r²SCAN gives TlPHS₃ (C2/m, No. 12) a mean Bader basin volume (Tl) of 31.6 Å³, a mean Bader basin volume (P) of 10.8 Å³, a mean Bader basin volume (H) of 3.8 Å³ and a mean Bader basin volume (S) of 29.3 Å³. r²SCAN gives Mg₂AgBi (P4/mmm, No. 123) a mean Bader basin volume (Mg) of 7.4 Å³, a mean Bader basin volume (Ag) of 34.5 Å³ and a mean Bader basin volume (Bi) of 40.0 Å³. r2SCAN+rVV10 predicts that Ba₂NiAs₂ (C2/m, No. 12) has a mean Bader basin volume (Ba) of 27.7 Å³, a mean Bader basin volume (Ni) of 18.0 Å³ and a mean Bader basin volume (As) of 31.2 Å³. r²SCAN predicts that Ba₆Ir₂In (Immm, No. 71) has a mean Bader basin volume (Ba) of 35.6 Å³, a mean Bader basin volume (Ir) of 36.2 Å³ and a mean Bader basin volume (In) of 61.9 Å³. r²SCAN gives BaCaCu₂Si₂ (P-3m1, No. 164) a mean Bader basin volume (Ba) of 27.5 Å³, a mean Bader basin volume (Ca) of 14.1 Å³, a mean Bader basin volume (Cu) of 20.2 Å³ and a mean Bader basin volume (Si) of 26.4 Å³. r²SCAN gives MnPt2Ga2 (Pmmn) a mean Bader basin volume (Mn) of 11.5 Å³, a mean Bader basin volume (Pt) of 21.6 Å³ and a mean Bader basin volume (Ga) of 13.6 Å³. r²SCAN predicts that Pd₃B (P6₃22, No. 182) has a mean Bader basin volume (Pd) of 15.7 Å³ and a mean Bader basin volume (B) of 6.1 Å³. r2SCAN+U gives CsRb₂NpF₈ (I-4m2, No. 119) a mean Bader basin volume (Cs) of 33.7 Å³, a mean Bader basin volume (Rb) of 26.2 Å³, a mean Bader basin volume (Np) of 14.2 Å³ and a mean Bader basin volume (F) of 15.7 Å³. r²SCAN predicts that Au₆AlGe (I4/mmm, No. 139) has a mean Bader basin volume (Au) of 19.6 Å³, a mean Bader basin volume (Al) of 7.8 Å³ and a mean Bader basin volume (Ge) of 14.9 Å³. r2SCAN+rVV10 gives Gd₆IrI₁₀ (P-1, No. 2) a mean Bader basin volume (Gd) of 19.3 Å³, a mean Bader basin volume (Ir) of 38.0 Å³ and a mean Bader basin volume (I) of 48.1 Å³. r2SCAN+rVV10 predicts that Ag₂IF·H₂O (P2₁, No. 4) has a mean Bader basin volume (Ag) of 19.8 Å³, a mean Bader basin volume (O) of 15.9 Å³, a mean Bader basin volume (H) of 1.4 Å³, a mean Bader basin volume (I) of 36.5 Å³ and a mean Bader basin volume (F) of 14.7 Å³. r²SCAN predicts that clinocervantite (SbO₂) has a mean Bader basin volume (Sb) of 13.2 Å³ and a mean Bader basin volume (O) of 12.7 Å³. r²SCAN predicts that EuYbPd₂Pb₄ (Amm2, No. 38) has a mean Bader basin volume (Eu) of 21.6 Å³, a mean Bader basin volume (Yb) of 19.2 Å³, a mean Bader basin volume (Pd) of 22.8 Å³ and a mean Bader basin volume (Pb) of 29.0 Å³. r²SCAN gives LaAu₂InAl (P4/nmm, No. 129) a mean Bader basin volume (La) of 22.9 Å³, a mean Bader basin volume (Au) of 29.4 Å³, a mean Bader basin volume (In) of 21.6 Å³ and a mean Bader basin volume (Al) of 8.5 Å³. r²SCAN gives Sc₃S₂ (R-3m, No. 166) a mean Bader basin volume (Sc) of 16.3 Å³ and a mean Bader basin volume (S) of 24.4 Å³. r²SCAN predicts that Fe3AuAl4 (P4/mmm) has a mean Bader basin volume (Fe) of 17.8 Å³, a mean Bader basin volume (Au) of 25.4 Å³ and a mean Bader basin volume (Al) of 6.5 Å³.